C₂₄H₁₆Cd₂N₁₈ [P1̄, no. 2]; r²SCAN+rVV10; Bader partial charge averaged over Cd sites: 1.34 e; Bader partial charge averaged over C sites: 0.28 e; Bader partial charge averaged over N sites: -0.60 e; Bader partial charge averaged over H sites: 0.09 e
Tl₅Ca₃ [Cmcm, no. 63]; r²SCAN; Bader partial charge averaged over Ca sites: 1.36 e; Bader partial charge averaged over Tl sites: -0.82 e
Cd₂Mg₂RbAs₃ [R3̄m, no. 166]; r²SCAN+rVV10; Bader partial charge averaged over Rb sites: 0.77 e; Bader partial charge averaged over Mg sites: 1.60 e; Bader partial charge averaged over Cd sites: 0.39 e; Bader partial charge averaged over As sites: -1.58 e
Ag₃BaSb₂ [P3̄m1, no. 164]; r²SCAN+rVV10; Bader partial charge averaged over Ba sites: 1.25 e; Bader partial charge averaged over Ag sites: -0.04 e; Bader partial charge averaged over Sb sites: -0.56 e